Within MACE-MPA-0+D3(BJ) (machine-learned potential), CuLu2O6Sc (P-1) is found to have a polycrystalline shear wave velocity of 3.115 km/s and a Θ_D (elastic) of 456.3 K.